Compound, Symmetry, Functional, Result
La2CoMnO6, P21/c, r²SCAN+U, E_f -2.8 eV atom⁻¹
rubidium copper cadmium selenide (RbCuCdSe₂), Cmme, r²SCAN+rVV10, E_above_hull 41 meV per atom; cohesive energy of the solid 3.12 eV atom⁻¹; crystal density 5.13 g cm⁻³